Within r2SCAN+rVV10, CaLaMgTaO6 (space group Pc) is found to have a total magnetic moment of 0.00 μB per formula unit.

Within DFT-r2SCAN, MnNi<sub>2</sub>Pt<sub>9</sub> (space group P4/mmm) is found to have a total magnetic moment of 8.2 μB per formula unit.

KYCoCl<sub>6</sub> (space group P312) was studied in DFT-PBEsol (remark: another spin order may be lower), where its total magnetic moment equals 3.00 μB per formula unit.

MnAsO<sub>4</sub> (space group C2/c) was studied in DFT-r2SCAN, where its total magnetic moment equals 4.00 μB per formula unit.